When BaLi2GeSSe3 (space group P1) is calculated with evGW0@r2SCAN, the calculated Eg^dir is 3.304 eV.
When Cs2KFeF6 (space group Fm-3m) is calculated with r2SCAN + spin-orbit coupling, the iron orbital moment m_orb for S ∥ a is 0.009 Bohr magnetons.
We ran DFT-r2SCAN on La2Pd6Ga (space group P-3m1) and found that its ⟨V_Bader⟩(La) is 20.2 Å^3, its ⟨V_Bader⟩(Pd) is 19.6 Å^3 and its ⟨V_Bader⟩(Ga) is 13.6 Å^3.
We ran DFT-r2SCAN on Zr2PdAl6 (space group P-3m1) and found that its electric field gradient (EFG) Vzz at zirconium nuclei is 2.37 ×10²¹ V/m², its η of the EFG at Zr is 0.00, its Zr NQCC (absolute value) is 10.1 MHz, its highest Zr NQR frequency is 3.03 MHz, its electric field gradient (EFG) Vzz at palladium nuclei is 2.55 ×10²¹ V/m² and its η of the EFG at Pd is 0.00.
We ran DFT-HSE06 on ordered In0.25Al0.75P0.75As0.25 (space group #156) (remark: without LO-TO splitting) and found that its highest phonon wavenumber at q = 0 (without LO–TO splitting) is 460 1/cm.
When a sheet of PtSSe (space group Cm) (1 layer) is calculated with optB88-vdW (remark: doubtful), the surface electron affinity χ is 4.24 eV.
When CuGa2AsS2 (space group #119) is calculated with r2SCAN+rVV10, the formation enthalpy is -0.58 eV per atom.
When CuPt2RhO6 (space group #65) is calculated with r2SCAN+U, the ratio of absorption cross-section to particle volume for a small sphere suspended in water at wavelengths of 400 to 700 nm is 9.7 μm²/μm³ and the ratio of absorption cross-section to particle volume for a small sphere suspended in water at wavelengths of 700 to 1350 nm is 7.5 μm²/μm³.
We ran PBEsol on HSE06 bands + spin-orbit coupling on SeS2 (space group #5) (uniaxial [010] strain of +1.5%) and found that its isotropic average of the electron mobility at room temperature is 28.92 cm²/Vs, its longitudinal electron mobility (parallel to stress, 300 K) is 28.92 cm²/Vs, its μn (⊥ stress, avg., 300 K) is 28.92 cm²/Vs, its p-type carrier mobility at room temperature (orientational average) is 54.88 cm²/Vs, its hole mobility parallel to the applied stress at room temperature is 40.87 cm²/Vs and its μp (⊥ stress, avg., 300 K) is 61.89 cm²/Vs.
We ran r2SCAN+rVV10 on Bi8Se3 (space group #166) and found that its bulk modulus B0 is 37 GPa.
When a (001)-oriented Rb2UO2Cl4·2H2O surface (space group #2) (outermost layer OH, subsurface ClH) is calculated with DFT-r2SCAN, the outward displacement of the outermost O atoms relative to the slab centre is 0.04 Å and the outward displacement of the outermost H atoms relative to the slab centre is -0.15 Å.
We ran PBE+D3 on double perovskite Ca3WO6 and found that its calculated Eg^dir is 3.42 eV.
When BaPd2Ga (space group #194) is calculated with DFT (LDA) (remark: doubtful: it includes the strain energy of another functional's geometry), the formation enthalpy is -0.68 eV per atom.
When V_{Ni}⁰ in Ni15CuAl4 (space group #123) (4i site at (0, 0.5, 0.1), Ni-rich conditions) is calculated with DFT-r2SCAN, the E_f (unrelaxed) is 1.64 eV and the total moment difference (final − initial) is -0.6 Bohr magnetons.
We ran DFT-HSE06 on the (100) surface of La3Fe2N3P2 (space group I4/mmm) (5.6 Å film) and found that its net spin moment is 0.48 μ_B/atom.
When Bi3Se4Br (space group #12) is calculated with Boltzmann equation in r2SCAN+rVV10, the Wigner coherence term as a fraction of the total lattice thermal conductivity at room temperature (r2SCAN, Boltzmann transport) is 15.19 %, the κL,max/κL,min at room temperature (r2SCAN, BTE) is 3.07, the κ_lat along the lowest-conductivity axis (T = 300 K, BTE, r²SCAN) is 0.46 W/m·K, the mean relative phonon linewidth at room temperature (BTE, r2SCAN) is 3.09 % and the isotropic average of the lattice thermal conductivity tensor at room temperature (Boltzmann transport, r2SCAN meta-GGA) is 0.84 W/m·K.
When Ra2LaSbO6 (space group #225) is calculated with DFT-r2SCAN, the shortest Sb–O bond length is 2.00 Å, the shortest La–O bond length is 2.37 Å and the shortest Ra–O bond length is 3.10 Å.
When Ti2Fe2Co2InGa (space group P-4m2) is calculated with DFT-r2SCAN, the maximum spin moment within an atomic sphere is 2.18 Bohr magnetons, the average spin splitting in the highest 1 eV of occupied states is 0.066 eV, the average spin splitting in the lowest 1 eV of unoccupied states is 0.050 eV, the maximum spin polarisation of the current is 19 % and the altermagnetic stabilisation energy, min E_other − min EAM is 2.2 meV per magnetic atom.
We ran r2SCAN with HSE06 band edges on O_{i} in brannerite-type CdV2O6 (space group #12) (growth conditions giving the lowest defect formation energy) and found that its formation energy with the Fermi level at midgap is 2.49 eV.
We ran G0W0+BSE on LaAlP2O6 (space group #166) (pressurized to 15 GPa) (remark: doubtful) and found that its Eb^exc of the direct-exciton ground state is 1.159 eV, its E_opt (first bright exciton) is 4.680 eV and its n_BSE(589 nm) is 2.103.
When RbMnHP3O10 (space group C2/c) is calculated with r2SCAN+U, the distance to the convex hull is 0.0 meV/atom and the density is 2.97 g/cc.
When NaLi2Al3Sb2Te2Br2 (space group P-4m2) is calculated with r2SCAN+rVV10, the bulk modulus B0 is 31 GPa.
When CaPt4In6 (space group #121) is calculated with DFT-r2SCAN, the ρλ along the worst axis is 27.1 ×10⁻¹⁶ Ω m².
When NiCu5 (space group P-6m2) is calculated with vdW-DF-cx, the electronic DOS in a window of about ±0.2 eV centered on the Fermi energy is 0.465 states/eV per atom.